Simulation summary

* NbCu (space group Pmmn): r2SCAN+rVV10 Wulff-averaged surface energy 2.445 J/m^2, particle flatness (Wulff model) 1.01, crystal elongation from the Wulff construction 1.11, ΔE_f (5 nm particle) 0.409 eV atom⁻¹
* dmitryivanovite (monocalcium aluminate): r²SCAN (remark: with most of the surface rearranged) Wulff-averaged surface energy 1.50 J/m^2, Wulff area fraction of the main facet family 12 %, particle flatness (Wulff model) 1.187, crystal elongation from the Wulff construction 1.01, sphericity of the Wulff shape 0.95, ΔE_f (5 nm particle) -3.169 eV atom⁻¹